Compound, Space group, Theory, Remark, Result
Sc2CO, #187, SevenNet-l3i5 (machine-learned potential), -, unit-cell volume (Z = 1) 56.65 Å³
Cd4Se3S, #215, r2SCAN+D4, -, cell volume 222.0 Å³; number of atoms in the cell 8
Ca2CdP2, #36, r2SCAN+rVV10, -, cell volume 468.6 Å³; number of atoms in the cell 20
ScAlO3, #161, revPBE, -, unit cell volume (hexagonal axes) 308.2 Å³; number of formula units Z 6
KLaHf2O6, #38, PET-OMAD-S (machine-learned potential), -, cell volume (Z = 2) 276.7 Å³
tetragonal tungsten bronze K2LaNb5O15, #127, CHGNet 0.3.0+D3(BJ) (machine-learned potential), -, cell volume V (46 atoms) 640.4 Å³; volume per atom 13.92 Å³
Cr(BF4)F2, C2/m, r2SCAN+U, -, unit-cell volume (32 atoms) 388.2 Å³
Be2Si2PSb3, #5, r2SCAN, -, unit cell volume 357.5 Å³; number of formula units Z 2; volume per atom 22.34 Å³
ZrAs, Fm-3m, PBEsol, -, volume of the conventional unit cell 158.0 Å³; number of formula units Z 4
Sr2Si5N8, #31, rev-vdW-DF2, -, unit-cell volume (Z = 2) 367.2 Å³
zinc-blende AlP, F-43m, PBE, -, volume of the conventional unit cell 167.4 Å³; number of atoms in the cell 8; volume per atom 20.93 Å³
BaGaPO, #156, MACE-MPA-0 (machine-learned potential), -, unit cell volume (Z = 1) 87.46 Å³
BaCaMn2O5, P4/mmm, r2SCAN, not the ground state, conventional cell volume (9 atoms) 113.4 Å³; volume per atom 12.59 Å³
CoP2O6, #162, optPBE-vdW, not the ground state, volume of the conventional unit cell (Z = 1) 80.20 Å³
C40 TaSi2, -, HSEsol, -, unit-cell volume 127.4 Å³; number of atoms in the cell 9
Bi2S2Se, #71, PBEsol, -, unit cell volume 294.4 Å³; number of atoms in the cell 10; volume per atom 29.44 Å³
LaMn6Sn4Ge2, #191, r2SCAN, -, cell volume (13 atoms) 252.3 Å³
Pt2Si, I4/mmm, revTPSS, -, volume of the conventional unit cell (Z = 2) 91.50 Å³; volume per atom 15.25 Å³
VO2, P1, r2SCAN+U, -, cell volume V 213.2 Å³; number of formula units Z 7
Ni3Cu3Sn2, #47, PBEsol, -, unit cell volume 104.2 Å³; number of atoms in the cell 8
CoCu, #12, MACE-MPA-0 (machine-learned potential), -, volume of the conventional unit cell 137.4 Å³; number of formula units Z 6
MnFeNi, Pmmm, PBEsol, doubtful, conventional cell volume (Z = 2) 62.69 Å³
Sr2FeInO5, #46, r2SCAN, -, cell volume V 529.6 Å³; number of formula units Z 4; volume per atom 14.71 Å³
Zn4SiGeO8, #12, SevenNet-l3i5+D3(BJ) (machine-learned potential), -, cell volume (28 atoms) 290.6 Å³
WTi3O8, C222, SevenNet-l3i5 (machine-learned potential), -, unit cell volume 297.2 Å³; number of atoms in the cell 24; volume per atom 12.38 Å³
Ba4Ge3S9Cl2, P63, PBE, -, volume of the conventional unit cell 1057 Å³; number of formula units Z 2
NbMoS3, #11, PBE, -, unit cell volume (10 atoms) 173.4 Å³
Hf6MnInBi, #174, r2SCAN, -, unit cell volume (Z = 1) 189.6 Å³
TlCuHg2F8, P-1, r2SCAN, -, unit cell volume 169.6 Å³; number of atoms in the cell 12
Cu2FeAlO4, #166, r2SCANh, -, "unit cell volume (hexagonal axes, Z = 3) 253.0 Å³"
NaCu3Ru4O12, Im-3, r2SCAN+U, -, volume of the conventional unit cell 404.4 Å³; number of formula units Z 2; volume per atom 10.11 Å³
RuNiPtAl, #216, MACE-MPA-0 (machine-learned potential), -, cell volume 219.8 Å³; number of atoms in the cell 16